| Crystal | Symmetry | System | Theory | Remark | Result |
|---|---|---|---|---|---|
| Th4Ge3Bi | I4/mmm, no. 139 | (100) slab | r²SCAN | on (100), with the saddle 0.08 eV below the gas | E_a(NH3(g) dissociative adsorption, r2SCAN) 0.00 eV |
| Hf2SnS2Se4 | P3m1, no. 156 | +2% axial strain in the [11-20] direction | r2SCAN+D3(BJ) | - | atomic volume 24.8 Å^3/atom |
| Sr2Ca2P2O | I4/mmm, no. 139 | T = 600 K | r²SCAN | - | lattice thermal conductivity κ_L in the a direction 2.2 W m⁻¹ K⁻¹; b-axis lattice thermal conductivity 2.2 W m⁻¹ K⁻¹; κ_L,c 1.8 W m⁻¹ K⁻¹ |
| Ga3BP4 | R3m, no. 160 | - | PET-MAD-S 1.6 (machine-learned potential) | - | enthalpy of formation -0.34 eV/atom |